According to r2SCAN+rVV10 with HSE06 band edges, CuS<sub>2</sub>(100) on a RbAlF<sub>4</sub>(001) substrate (remark: this method failed a lab check: a barrier's change between two metals on one substrate) has an electron Schottky barrier of 7.41 eV and a hole Schottky barrier of 2.25 eV. At the r2SCAN meta-GGA level, Hf<sub>2</sub>Zn<sub>2</sub>Sn (Cmmm, No. 65) shows a bulk elastic modulus of 120 GPa. At the r2SCAN with HSE06 band edges level, scandium on the yttrium site (Sc<sub>Y</sub>) in Y<sub>3</sub>ScO<sub>6</sub> (R-3, No. 148) (remark: further charges may be stable) shows a full width at half maximum of the emission band at 300 K for electron capture at charge +1 of 0.69 eV. At the r2SCAN meta-GGA level, half-Heusler TiPtGe (F-43m, No. 216) (remark: doubtful) shows an average electronic part of the relative permittivity of 17.45 and a n<sub>avg</sub> (long-wavelength limit, mean over directions) of 4.177. At the r2SCAN meta-GGA level, Y<sub>4</sub>Pd<sub>3</sub>Pt (Pm, No. 6) shows an orbital-resolved DOS at E<sub>F</sub> for Y 4d (eV⁻¹ per Y atom) of 0.83, an orbital-resolved DOS at E<sub>F</sub> for Pd 4d (eV⁻¹ per Pd atom) of 0.10 and an orbital-resolved DOS at E<sub>F</sub> for Pt 5d (eV⁻¹ per Pt atom) of 0.11. According to r2SCAN meta-GGA, RbUBS4 (P21/m) has a modulus of the boron nuclear quadrupole coupling e²Qq/h of 0.240 MHz and a highest B NQR frequency of 0.122 MHz. According to HSE06+SOC, BiZnInS<sub>4</sub> (Imma, No. 74) has a Seebeck coefficient along a at zero doping and T = 900 K of -481 uV/K, a Seebeck coefficient S<sub>b</sub> of the undoped material at 900 K of -294 uV/K and a c-axis Seebeck coefficient α<sub>c</sub> (undoped, T = 900 K) of -408 uV/K. At the r2SCAN meta-GGA level, a (112) slab of MnFe<sub>6</sub>Si (Cmmm, No. 65) shows an E<sub>surf</sub> of 2.5 J/m^2. According to r2SCAN+rVV10 with HSE06 band edges, a SnSe/SnSe<sub>2</sub> heterobilayer (remark: unreliable, as it has next to no gap) has a conduction band step from SnSe<sub>2</sub> to SnSe of 1.333 eV. At the r2SCAN+rVV10 level, HgSn<sub>8</sub>Se<sub>8</sub> (P2<sub>1</sub>3, No. 198) (ISPIN = 1) shows a volume per atom of 29 A^3/atom. According to HSE06 hybrid DFT, β-LiAl (Fd-3m, No. 227) has an a-axis lattice constant of 6.328 Å. Measurements on it find a = 6.38 Å (δ, precipitate in Al-Li alloys). At the r2SCAN meta-GGA level, Mg<sub>3</sub>ZrIr<sub>4</sub> (P4/mmm, No. 123) shows a density of states at the Fermi level with spin-orbit coupling of 0.34 per eV per atom and a cohesive energy including spin-orbit coupling of 5.12 eV atom⁻¹. According to r2SCAN meta-GGA, RaSc<sub>2</sub>Si<sub>3</sub>O<sub>10</sub> (P2<sub>1</sub>/m, No. 11) has a mean Bader effective charge Q<sub>B</sub> of Ra of 1.70 e, a mean Bader effective charge Q<sub>B</sub> of Sc of 2.17 e, a mean Bader effective charge Q<sub>B</sub> of Si of 3.32 e and a mean Bader effective charge Q<sub>B</sub> of O of -1.60 e. At the r2SCAN+rVV10 with HSE06 band edges level, a film of CaF<sub>2</sub>(110) on YFeO<sub>3</sub>(001), fit 2 shows a valence band step from YFeO<sub>3</sub> to CaF<sub>2</sub> of -3.84 eV and a conduction band step from YFeO<sub>3</sub> to CaF<sub>2</sub> of 2.02 eV. According to HSE06+BSE, CH4 (I-43m) has a ground-state direct-exciton binding energy of 2.010 eV, an excitation energy of the lowest-lying bright excitonic state of 7.441 eV and an index of refraction at 589 nm (excitons included) of 1.519. At the r2SCAN meta-GGA level, Y2Ag3Zn (Pmm2) shows a reflectance at a wavelength of 450 nm of 47 %, a reflectance at a wavelength of 550 nm of 71 %, a reflectance at a wavelength of 633 nm of 74 % and a reflectance at a wavelength of 650 nm of 74 %. At the r2SCAN meta-GGA level, Hf<sub>2</sub>NbC<sub>3</sub> (P-3m1, No. 164) shows an average interband ε₂ between 800 and 2500 nm of 21. According to r2SCAN+U, CrNbO4 (C2/m) has a maximum on-site magnetic moment of 2.38 μB, a J<sub>s</sub> of 0.00 T and an energy gain of the FM state over the most stable alternative spin configuration of -2 meV per magnetic atom. According to DD-r2SCANH, Al<sub>6</sub>PAs<sub>5</sub> (C222, No. 21) (biaxial ε<sub>∥</sub> = -0.75%, (001) plane) has a calculated band gap of 2.2 eV. According to TM, Mn<sub>4</sub>Rh<sub>4</sub>BiSb<sub>3</sub> (P-43m, No. 215) has a total magnetic moment per atom of 1.1 μB/atom. According to r2SCAN+rVV10, C7H10CuN2O6 (P-1) has an average volume of nitrogen atoms by Bader partitioning of 12.1 Å³, an average volume of hydrogen atoms by Bader partitioning of 3.8 Å³, an average volume of copper atoms by Bader partitioning of 10.3 Å³, an average volume of carbon atoms by Bader partitioning of 7.4 Å³ and an average volume of oxygen atoms by Bader partitioning of 16.5 Å³. At the HSE06 hybrid DFT level, KBaP (F-43m, No. 216) shows an electron band mass of 0.27 m0. According to r2SCAN meta-GGA, Mg<sub>2</sub>SiO<sub>4</sub> (Fddd, No. 70) has a minimum optical phonon frequency ω<sub>min</sub> at the Γ point (imaginary modes negative) of 68.73 cm^-1. According to LAK, Sn<sub>3</sub>Cd<sub>2</sub>S<sub>5</sub> (R3m, No. 160) (remark: doubtful: it includes the strain energy of another functional's geometry) has a heat of formation of -0.6 eV atom⁻¹. According to r2SCAN meta-GGA, Dy<sub>2</sub>SnS<sub>5</sub> (Pbam, No. 55) has a total (electronic + ionic) dielectric constant of 20. At the r2SCAN+rVV10 level, CsTmZnS<sub>3</sub> (Cmcm, No. 63) (remark: 4f levels left out) shows an E<sub>hull</sub> of 0.0 meV/atom and a ρ<sub>calc</sub> of 4.93 g/cm³. At the r2SCAN meta-GGA level, NbNi<sub>4</sub>P<sub>16</sub> (C2/c, No. 15) shows a shear modulus G of 88.3 GPa, a Young's modulus E of 216 GPa, a transverse contraction ratio of 0.23, a ρ<sub>calc</sub> of 4.41 g/cm³, a B of 131 GPa and a universal anisotropy index A^U of 0.06. According to r2SCAN+rVV10, Pb4Cd2O4BrCl3 (P1) (+1.5% biaxial strain in the (010) plane) has a directional harmonic mean hole mass ⟨1/m<sub>h</sub>*⟩⁻¹ of 1.460 m0, a ΔE vs. the undeformed cell of 2.616 meV/atom and a mean in-plane stress σ<sub>∥</sub> (positive = tensile) of 1.289 GPa. At the r2SCAN meta-GGA level, YPdCuZn (R3m, No. 160) shows an electric field gradient V<sub>zz</sub> at Cu of 5.70 ×10²¹ V/m², a Cu-site field-gradient asymmetry parameter of 0.00, a modulus of the copper nuclear quadrupole coupling e²Qq/h of 30.3 MHz, a highest Cu NQR frequency of 15.2 MHz, an electric field gradient V<sub>zz</sub> at Zn of 7.15 ×10²¹ V/m² and a Zn-site field-gradient asymmetry parameter of 0.00. At the r2SCAN+rVV10 level, K<sub>3</sub>Y<sub>3</sub>ZrS<sub>8</sub> (R-3m, No. 166) shows an electric field gradient V<sub>zz</sub> at K of -2.01 ×10²¹ V/m², a K-site field-gradient asymmetry parameter of 0.26, a modulus of the potassium nuclear quadrupole coupling e²Qq/h of 2.93 MHz, a highest K NQR frequency of 1.48 MHz, an electric field gradient V<sub>zz</sub> at Y of 2.54 ×10²¹ V/m² and an Y-site field-gradient asymmetry parameter of 0.17. According to r2SCAN meta-GGA, La3NpO8 (Cmcm) has a volume per atom of 15 A^3/atom. At the r2SCAN+rVV10 level, MgGa<sub>2</sub>Cl<sub>8</sub> (C2/c, No. 15) shows a heat of formation of -1.6 eV atom⁻¹.